Simulation summary

matlockite-type SrClF
functional: BLYP
conventional cell volume (Z = 2): 127.5 Å³

Au2AsPO8 in #5
functional: AM05
remark: doubtful: it relaxed to a cell whose proportions differ from the given one's by over 8%
conventional cell volume (Z = 2): 359.5 Å³
volume per atom: 14.98 Å³

tetragonal LiInO2
functional: r²SCAN
conventional cell volume: 174.4 Å³
number of formula units Z: 4

half-Heusler HfRhSb in #216
functional: r²SCAN
conventional cell volume (12 atoms): 246.0 Å³
volume per atom: 20.50 Å³

Mn-Ga compound Mn3Ga in #194
functional: LDA
conventional cell volume: 87.75 Å³
number of formula units Z: 2
volume per atom: 10.97 Å³

Ta in Pm-3n
functional: r²SCAN
conventional cell volume: 147.9 Å³
number of atoms in the cell: 8

indium tin bismuth antimonide In4Sn4BiSb3 in #6
functional: PET-MAD-S 1.6 (machine-learned potential)
conventional cell volume: 360.8 Å³
number of formula units Z: 1

Ru4SiGe3 in #146
functional: PBEsol
conventional cell volume (hexagonal axes): 331.0 Å³
number of formula units Z: 3

Mg-Ag-Sn compound Mg6AgSn in #123
functional: optB88-vdW
conventional cell volume: 170.0 Å³
number of formula units Z: 1
volume per atom: 21.24 Å³

W-Pd compound WPd2 in #71
functional: HSE06
conventional cell volume (6 atoms): 88.17 Å³
volume per atom: 14.69 Å³

ScRuGe in P-62m
functional: PBEsol
conventional cell volume: 142.3 Å³
number of atoms in the cell: 9

Ca-In-Bi compound Ca2In2Bi3 in #12
functional: r²SCAN
conventional cell volume: 472.0 Å³
number of formula units Z: 2
volume per atom: 33.71 Å³

silver oxide Ag2O3 in #43
functional: MACE-MPA-0 (machine-learned potential)
conventional cell volume (40 atoms): 536.6 Å³
volume per atom: 13.42 Å³

Ta2AsP in #44
functional: rev-vdW-DF2
conventional cell volume: 132.8 Å³
number of formula units Z: 2

titanium vanadium carbide Ti2VC3 in #71
functional: r²SCAN
conventional cell volume (Z = 2): 116.2 Å³

Ti3IrSe6 in R-3
functional: r²SCAN
conventional cell volume (hexagonal axes): 591.6 Å³
number of atoms in the cell: 30